First-principles data

crystal & symmetry & system & theory & Δz of surface N (positive away from the slab center) [Å] \\
\hline
rhombohedral MgTiN$_2$ (10$\bar{1}$10) surface & No. 166 & N termination above MgTi & r²SCAN & -0.10 \\